Simulation summary

r2SCAN run on Sc2Ge (Pnma) finished: L* = 75, colour parameter a* = -2, CIELAB b* (+ yellow, − blue) = 3, CIE 1976 a,b chroma = 3
r2SCAN run on Ca6PdAu5 (Cmmm, #65) finished: L* = 79, colour parameter a* = -4, CIELAB b* (+ yellow, − blue) = 7, CIE 1976 a,b chroma = 8
r2SCAN run on Y6SbAs2P3 (C2/m, #12) finished: L* = 66, colour parameter a* = 1, CIELAB b* (+ yellow, − blue) = 1, CIE 1976 a,b chroma = 1
r2SCAN+rVV10 run on AuGe2S2 (C2/m) finished: L* = 67, colour parameter a* = -1, CIELAB b* (+ yellow, − blue) = 0.00, CIE 1976 a,b chroma = 1
r2SCAN run on Rb2K6Au2O (P-31m, #162) finished: L* = 55, colour parameter a* = 7, CIELAB b* (+ yellow, − blue) = 47, CIE 1976 a,b chroma = 47
r2SCAN run on BaCa4Au5 (P4/mmm, #123) finished: L* = 68, colour parameter a* = 18, CIELAB b* (+ yellow, − blue) = -4, CIE 1976 a,b chroma = 19
r2SCAN run on NiAu2Ga2 (P21/m) finished: L* = 83, colour parameter a* = 0.00, CIELAB b* (+ yellow, − blue) = 1, CIE 1976 a,b chroma = 1
r2SCAN run on Pd8GaTe2 (C2/m, #12) finished: L* = 78, colour parameter a* = -1, CIELAB b* (+ yellow, − blue) = 5, CIE 1976 a,b chroma = 5
r2SCAN run on ScMgZr2 (P4mm, #99) finished: L* = 81, colour parameter a* = 2, CIELAB b* (+ yellow, − blue) = 5, CIE 1976 a,b chroma = 5
r2SCAN run on Ho2Pd2In (P4/mbm, #127) finished: L* = 75, colour parameter a* = 3, CIELAB b* (+ yellow, − blue) = 1, CIE 1976 a,b chroma = 3
r2SCAN run on V5Si2P (I4/mcm) finished: L* = 78, colour parameter a* = -2, CIELAB b* (+ yellow, − blue) = 3, CIE 1976 a,b chroma = 4
r2SCAN+rVV10 run on VMoSe2S2 (P-6m2, #187) finished: L* = 70, colour parameter a* = 1, CIELAB b* (+ yellow, − blue) = 2, CIE 1976 a,b chroma = 2
r2SCAN run on Pt7SnP2 (I4/mmm, #139) finished: L* = 79, colour parameter a* = 1, CIELAB b* (+ yellow, − blue) = 4, CIE 1976 a,b chroma = 4
r2SCAN run on BaC6 (P6_3/mmc, #194) finished: L* = 79, colour parameter a* = 1, CIELAB b* (+ yellow, − blue) = 11, CIE 1976 a,b chroma = 11
r2SCAN run on half-Heusler MnPtSn (F-43m) finished: L* = 63, colour parameter a* = -6, CIELAB b* (+ yellow, − blue) = -11, CIE 1976 a,b chroma = 13
r2SCAN run on La3Mg4Ge4 (Immm, #71) finished: L* = 73, colour parameter a* = -1, CIELAB b* (+ yellow, − blue) = -4, CIE 1976 a,b chroma = 4
r2SCAN run on SbAs3 (Pmmn, #59) finished: L* = 82, colour parameter a* = 1, CIELAB b* (+ yellow, − blue) = -3, CIE 1976 a,b chroma = 3
r2SCAN run on YGaSi (Imma, #74) finished: L* = 80, colour parameter a* = 0.00, CIELAB b* (+ yellow, − blue) = 6, CIE 1976 a,b chroma = 6
r2SCAN run on YAu5 (F-43m, #216) finished: L* = 80, colour parameter a* = -2, CIELAB b* (+ yellow, − blue) = -3, CIE 1976 a,b chroma = 4
r2SCAN run on La3Ni3Ge2 (Cmcm, #63) finished: L* = 76, colour parameter a* = 2, CIELAB b* (+ yellow, − blue) = 4, CIE 1976 a,b chroma = 4
r2SCAN+rVV10 run on La4Sb2Te (I-42d, #122) finished: L* = 57, colour parameter a* = 0.00, CIELAB b* (+ yellow, − blue) = -10, CIE 1976 a,b chroma = 10
r2SCAN run on Nb2Ga3Ge (C2/m, #12) finished: L* = 78, colour parameter a* = 0.00, CIELAB b* (+ yellow, − blue) = -1, CIE 1976 a,b chroma = 1
r2SCAN run on CaCo2Si2N (I4/mmm, #139) finished: L* = 69, colour parameter a* = 0.00, CIELAB b* (+ yellow, − blue) = 2, CIE 1976 a,b chroma = 2
r2SCAN run on VMnRuRh (F-43m, #216) finished: L* = 84, colour parameter a* = 1, CIELAB b* (+ yellow, − blue) = 0.00, CIE 1976 a,b chroma = 1
r2SCAN run on HfZr6Al (P4/mmm, #123) finished: L* = 82, colour parameter a* = 1, CIELAB b* (+ yellow, − blue) = 9, CIE 1976 a,b chroma = 9
r2SCAN run on SrNi3Sn2 (C2/m) finished: L* = 72, colour parameter a* = 2, CIELAB b* (+ yellow, − blue) = 7, CIE 1976 a,b chroma = 7
r2SCAN run on NbMnRuIr (F-43m, #216) finished: L* = 81, colour parameter a* = -4, CIELAB b* (+ yellow, − blue) = -1, CIE 1976 a,b chroma = 4
r2SCAN run on Y2Ti2Si2C (I4/mmm, #139) finished: L* = 76, colour parameter a* = 1, CIELAB b* (+ yellow, − blue) = 0.00, CIE 1976 a,b chroma = 1
r2SCAN run on Y2IrAu (Fm-3m, #225) finished: L* = 70, colour parameter a* = 2, CIELAB b* (+ yellow, − blue) = 4, CIE 1976 a,b chroma = 4
r2SCAN run on Pd8ZnAl2 (Immm, #71) finished: L* = 82, colour parameter a* = -1, CIELAB b* (+ yellow, − blue) = 2, CIE 1976 a,b chroma = 2
r2SCAN run on Sr2Pt4AgIn3 (P-4m2) finished: L* = 81, colour parameter a* = 0.00, CIELAB b* (+ yellow, − blue) = 7, CIE 1976 a,b chroma = 7
r2SCAN+rVV10 run on Y3SnTe2 (Immm, #71) finished: L* = 67, colour parameter a* = 0.00, CIELAB b* (+ yellow, − blue) = 2, CIE 1976 a,b chroma = 2